Calculated properties

Within r2SCAN, harmonic, at constant volume, CaCu2Al3 in P6/mmm is found to have a constant-volume heat capacity at 298 K (r2SCAN, harmonic approximation) of 136.8 J/(mol K).
Li2Ge2(AsO6)(AsO4) in R3 was studied in r2SCAN, harmonic, at constant volume, where its constant-volume heat capacity at 298 K (r2SCAN, harmonic approximation) equals 275 J/(mol K).
Within r2SCAN+rVV10, harmonic, at constant volume, Cu4Mn13Al11Te32 in P-4 is found to have a constant-volume heat capacity at 298 K (r2SCAN, harmonic approximation) of 1416 J/(mol K).